Q: What does PET-OMat-S (machine-learned potential) give for Cu₃Al in #123 (-1.5% uniaxial strain parallel to [001])?
A: The lowest optical phonon at the zone centre (negative if imaginary) is 146.7 cm⁻¹.

Task: estimate the r2SCAN result for PrAgGa in #44.
Answer: volume 23 Å³ per atom

Measurements on NbN (fcc, Fm-3m) find a resistivity of 78 μΩ cm. Measurements on NbN (phase not stated) find a resistivity of 58 μΩ cm and an electron–phonon coupling constant of 0.95 (femtosecond pump-probe reflectivity).
Q: What does r2SCAN give for anti-NiAs-type niobium mononitride?
A: The resistivity from phonons at 300 K (in the basal plane) is 19.61 μΩ cm, the resistivity from phonons at 300 K (along c) is 15.65 μΩ cm, the electron-phonon coupling constant λ is 0.184 and the electrons' mean free path at 300 K is 15.44 nm.

Task: estimate the r2SCAN result for MgPd₂Cd₂ in #139.
Answer: resistivity at 300 K of a square wire 8 nm wide in r2SCAN 18.0 μΩ cm

Task: estimate the r2SCAN result for Mn₂PtGa in #123.
Answer: density 10.55 g/cm³, energy above competing phases -10 meV/atom, cohesive energy 4.28 eV/atom and states at Fermi level 0.29 per eV per atom

Q: What does r²SCAN+rVV10 give for CsBiFe₂O₅ in #123?
A: The net moment is 0.0 μB per atom.

Task: estimate the AM05 result for ordered Hf₀.₅Zr₀.₅N in #166.
Answer: density of states within about 0.4 eV of the Fermi level 0.314 states/eV per atom

Q: What does at 0 K, r²SCAN give for NaCaSbF6 in P3?
A: The largest clamped Pockels coefficient r is 6.45 pm/V, the clamped n³r in the best direction is 27.3 pm/V and the largest clamped n³r over the permittivity along the field is 1.90 pm/V.

Q: What does r2SCAN give for CeNiP in #194?
A: The largest atomic moment is 0.82 μB, the magnetisation is 0.21 T, the size of the spin polarisation at Fermi level is 68 % and the lead of parallel spins over the best other order is 22 meV per magnetic atom.

Q: What does r2SCAN give for fluorite-type cobalt disilicide?
A: The lowest optical phonon at the zone centre (negative if imaginary) is 339.2 cm⁻¹, the electron-phonon coupling constant λ is 0.386 and the electrons' mean free path at 300 K is 11.11 nm.

Task: estimate the r²SCAN+rVV10 result for LaYI₃ in #12.
Answer: density 5.18 g/cm³ and cohesive energy 3.96 eV/atom

Q: What does r²SCAN+rVV10 give for CsAcO2 in P-3m1?
A: The density is 6.96 g/cm³, the energy above competing phases is 75 meV/atom and the cohesive energy is 5.31 eV/atom.

Q: What does r2SCAN give for FeMoF₆ in #148?
A: The magnetisation μ0M in r2SCAN is 0.22 T.

Q: What does PBEsol give for WMoB in #156?
A: The volume is 13 Å³ per atom.

Task: estimate the r2SCAN result for ordered AgHg₀.₅Zn₀.₅ in #123.
Answer: energy of formation 0.0 eV per atom

Q: What does HSE06@PBE give for HfSiC₂ in #160 (+2% uniaxial strain parallel to [0001])?
A: The calculated smallest direct gap is 2.080 eV.